DFT results

* tetragonal KHI2 (I4/mcm, no. 140): vdW-DF3-opt1 conventional cell volume 512.9 Å³, number of atoms in the cell 16
* monoclinic BaCuB2O5 (C2, no. 5): r2SCAN+U conventional cell volume 236.7 Å³, number of formula units Z 2
* hexagonal MoCrS4 (P-6m2, no. 187): r2SCAN+rVV10 unit cell volume (Z = 1) 103.0 Å³, volume per atom 17.17 Å³
* tetragonal Fe3Pd2 (P4/mmm, no. 123): SevenNet-l3i5 (machine-learned potential) cell volume V (10 atoms) 134.9 Å³
* Pd2PtAl3 (P4/mmm): r2SCAN+rVV10 unit cell volume 84.99 Å³, number of formula units Z 1
* tetragonal YRhIn5 (P4/mmm, no. 123): PBE unit cell volume 164.1 Å³, number of atoms in the cell 7
* HfTaSnSe6 (P3m1): HSE06+D3(BJ) cell volume 205.1 Å³, number of formula units Z 1, volume per atom 22.79 Å³
* cubic Sr8Ni7H24 (Pm-3m, no. 221): PBEsol unit cell volume 386.1 Å³, number of formula units Z 1
* Tl2Na2PBr (P4mm): PBE unit-cell volume 181.6 Å³, number of atoms in the cell 6, volume per atom 30.27 Å³
* rock-salt TlI: HSE06 volume of the unit cell 358.5 Å³, number of formula units Z 4, volume per atom 44.81 Å³
* orthorhombic Rb3InSb2 (Ibam, no. 72): r2SCAN+rVV10 conventional cell volume 1019 Å³, number of atoms in the cell 24
* trigonal BaTa2F6 (P-31m, no. 162): optPBE-vdW conventional cell volume 138.5 Å³, number of formula units Z 1
* TiNiSb (F-43m): vdW-DF3-opt2 unit cell volume (12 atoms) 206.5 Å³, volume per atom 17.21 Å³
* ZnSnO2 (P4mm): PBE+D3(BJ) unit cell volume 67.07 Å³, number of formula units Z 1
* trigonal In4Ga2P5As (P3m1, no. 156): PET-OMat-S (machine-learned potential) unit cell volume 301.2 Å³, number of formula units Z 1
* 15R-SiC (R3m, no. 160): GFN1-xTB (tight binding) (remark: doubtful: it relaxed to a cell whose proportions differ from the given one's by over 8%) conventional cell volume (hexagonal axes) 361.6 Å³, number of atoms in the cell 30, volume per atom 12.05 Å³
* orthorhombic FeSb2 (Pnnm, no. 58): r2SCAN volume of the conventional unit cell 126.7 Å³, number of formula units Z 2
* trigonal Rh2Al3 (P-3m1, no. 164): r2SCAN unit cell volume (5 atoms) 76.35 Å³
* orthorhombic CaMgS2 (Cmcm, no. 63): PBEsol unit cell volume 348.6 Å³, number of atoms in the cell 16
* tetragonal Hf3ZrO8 (I-42m, no. 121): PET-OMAD-S (machine-learned potential) conventional cell volume (24 atoms) 262.1 Å³, volume per atom 10.92 Å³
* monoclinic Hf2ZrSnSe4S4 (C2/m, no. 12): r2SCAN+rVV10 unit cell volume (Z = 2) 583.1 Å³
* orthorhombic SrAgAsO4 (Cmcm, no. 63): HSE06 cell volume (28 atoms) 429.8 Å³
* rhombohedral CoMn4O8 (R-3m, no. 166): r2SCAN+U conventional cell volume (hexagonal axes, 39 atoms) 452.8 Å³, volume per atom 11.61 Å³
* CdI2-type SiS2: HSE06+D3 unit-cell volume (3 atoms) 54.84 Å³
* tetragonal MgS (P42/mnm, no. 136): optB88-vdW volume of the unit cell 195.0 Å³, number of formula units Z 4, volume per atom 24.38 Å³
* monoclinic AgAl3 (C2/m, no. 12): EAM (force field) conventional cell volume 266.4 Å³, number of formula units Z 4, volume per atom 16.65 Å³
* orthorhombic Pt3ZnO6 (Cmmm, no. 65): r2SCAN volume of the conventional unit cell 225.9 Å³, number of formula units Z 2
* stishovite (SiO2) (P42/mnm, no. 136): PET-MAD-S 1.6 (machine-learned potential) unit-cell volume 46.76 Å³, number of atoms in the cell 6
* HfCoSn (P-62m): r2SCAN cell volume V 155.1 Å³, number of formula units Z 3
* trigonal Sr3Fe2GaO9 (P-3m1, no. 164): r2SCAN+U volume of the unit cell 170.7 Å³, number of formula units Z 1
* cubic LiYPb (F-43m, no. 216): r2SCAN cell volume V 349.3 Å³, number of atoms in the cell 12
* MoPt5Cu4 (P4/mmm): PBEsol volume of the conventional unit cell 135.8 Å³, number of atoms in the cell 10